Computed values

Y2SiSe (I41/amd, No. 141) by r2SCAN+rVV10 -> magnetic moment 0.0 μB/atom
Nb5S2 (I4/mmm, No. 139) by r2SCAN+rVV10 -> magnetic moment 0.0 μB/atom
Ca3WO6 (Pc, No. 7) by r2SCAN+U -> magnetic moment 0.0 μB/atom
Co5RuAl6 (Cmmm) by DFT-r2SCAN -> magnetic moment 0.0 μB/atom
NaBaAsS3 (P-3, No. 147) by r2SCAN+D3 -> magnetic moment 0.0 μB/atom
Ti4NbCN4 (P63mc, No. 186) by DFT-r2SCAN -> magnetic moment 0.0 μB/atom
Ni2Mo3O8 (P63mc, No. 186) by revPBE (remark: in its own antiferromagnetic order) -> magnetic moment 0.0 μB/atom
PbSn11S24 (R-3, No. 148) by HSE06+D3 -> magnetic moment 0.0 μB/atom